Calculated properties

## ZnAg$_{3}$La$_{4}$ (space group P4/mmm)
r2SCAN results
cell volume per atom: 27.4 A^3/atom

## AlInPt$_{4}$Y$_{2}$, slab model of the (10$\bar{1}$0) surface, approximately 8 Å thick, with Co on the outermost Pt sites
HISS results
computed energy gap: 0.00 eV

## HfVMn4 (space group R3m)
r2SCAN results
D(E$_{F}$) with spin-orbit interaction: 0.76 per eV per atom
cohesive energy including spin-orbit coupling: 3.97 eV per atom

## marcasite-type FeSe$_{2}$, for T = 600 K
r2SCAN results
a-axis κ$_{ph}$ within one 100 nm crystallite: 11 W m⁻¹ K⁻¹
phonon thermal conductivity in the b direction inside one 100 nm grain: 9.4 W m⁻¹ K⁻¹
phonon thermal conductivity in the c direction inside one 100 nm grain: 11 W m⁻¹ K⁻¹

## TlBS$_{3}$ (space group P2$_{1}$/c), for T = 300 K
r2SCAN results
50% thermal conductivity accumulation frequency at 100 nm grain size: 187 cm-1
90% thermal conductivity accumulation frequency at 100 nm grain size: 274 cm-1

## cobaltomenite (CoSeO3·2H2O)
HSE06 results
largest magnitude of the magnetisation integrated over one Co-centred atomic sphere: 2.63 Bohr magnetons

## Ga$_{5}$As$_{3}$S$_{3}$ (space group Pmm2), N$_{\mathrm{S}}$ center, 2h position, fractional coordinates 0.5, 0.34, 0.27, optimal growth conditions for forming this defect
r2SCAN with HSE06 band edges results
remark: further charges may be stable
E$_{form}$ at the VBM (q = 0): 2.65 eV
E$_{form}$ at the VBM (q = -1): 2.70 eV

## WTl$_{4}$O$_{5}$ (space group P1), nonmagnetic calculation
r2SCAN+rVV10 results
ΔE$_{f}$: -1.38 eV per atom

## GaAsSe (space group Pbam)
r2SCAN results
net spin moment: 0.00 μB/atom

## NaPaAs$_{2}$O$_{8}$ (space group I$\bar{4}$m2)
r2SCAN results
occupation n_4p per As atom: 1.1
VBM-referenced center of mass of the occupied As 4p partial DOS: -4.40 eV
occupation n_2p per O atom: 4.8
VBM-referenced center of mass of the occupied O 2p partial DOS: -2.00 eV

## AgNiF$_{2}$ (space group R$\bar{3}$m)
HSE06 results
remark: doubtful
average DOS within approximately ±0.2 eV of the Fermi level: 0.061 states/eV per atom
spin polarization around the Fermi energy: -1.47 %

## Rh$_{3}$La$_{2}$Ge$_{5}$ (space group Ibam)
r2SCAN results
La 5d PDOS at E$_{F}$ (states/eV/La atom): 0.48
La 4f PDOS at E$_{F}$ (states/eV/La atom): 0.077
Rh 4d PDOS at E$_{F}$ (states/eV/Rh atom): 0.51
Ge 4s PDOS at E$_{F}$ (states/eV/Ge atom): 0.035
Ge 4p PDOS at E$_{F}$ (states/eV/Ge atom): 0.29

## AlAu$_{6}$Ca$_{12}$ (space group Im$\bar{3}$)
r2SCAN results
cell volume per atom: 29.6 A^3/atom

## WMnSr$_{2}$O$_{6}$ (space group P2$_{1}$/c)
r2SCAN+U results
net spin moment: 0.00 μB/atom

## Tl3Sr2CeSe6 (space group C2/m)
r2SCAN+rVV10 results
Drude plasma frequency: 1.62 eV
rms band velocity at the Fermi level: 2.22 ×10⁵ m/s
product of resistivity and mean free path: 44.9 ×10⁻¹⁶ Ω m²
ω$_{p}$,min: 1.23 eV
ω$_{p}$,max: 2.07 eV
ρ × λ (best axis): 29.5 ×10⁻¹⁶ Ω m²

## Zn$_{2}$BaSi$_{2}$O$_{7}$ (space group Cmcm), for T = 300 K
r2SCAN results
median free path ℓ of the phonons that carry heat: 25 nm
median group velocity of heat-carrying phonons: 2.3 km s⁻¹
median lifetime of heat-carrying phonons: 10 ps

## TaCsB$_{2}$O$_{6}$ (space group Pmn2$_{1}$), Ce$_{\mathrm{Ta}}$ center
r2SCAN with HSE06 band edges results
unpaired electron count at charge +1: 0.00
unpaired electron count at charge 0: 1
unpaired electron count at charge -1: 0.00
unpaired electron count at charge -2: 1

## γ-SnF$_{2}$
r2SCAN results
avg. Bader vol. (Sn): 23.7 Å³
avg. Bader vol. (F): 15.6 Å³

## Pt$_{2}$Ca$_{2}$Ge (space group C2/c)
r2SCAN results
cell volume per atom: 21.0 A^3/atom

## TlGaF6 (space group R-3), +3% biaxial strain in the (0001) plane, other dimensions held
r2SCAN results
remark: doubtful
orientationally averaged effective hole mass (harmonic average): 2.961 m_e

## Bi7Fe3Ti3O21 (space group Cm)
HSE06 results
computed min. direct gap: 3.35 eV
computed E$_{gap}$ with SO coupling: 3.15 eV

## Al$_{11}$PdLa (space group C2/m)
r2SCAN results
bulk elastic modulus: 90 GPa

## Na$_{2}$Se$_{2}$O$_{7}$ (space group P$\bar{1}$)
r2SCAN0 results
net spin moment: 0.00 μB/atom

## Cs3SO4F (space group P-43m)
r2SCAN results
lowest zone-center optical phonon frequency (negative if imaginary): -35.93 cm-1